We ran a photovoltaic cell's simulation (drift-diffusion, with HSE06's gap and AMSET on r²SCAN's bands) on As1 O1 Y1 Zn1 (P4/nmm) and found that its cell efficiency under the laser at 450 nm is 35.42 %, its fill factor under the laser at 450 nm is 83 %, its short-circuit current per watt under the laser at 450 nm is 347 mA/W and its open-circuit voltage under the laser at 450 nm is 1.23 V.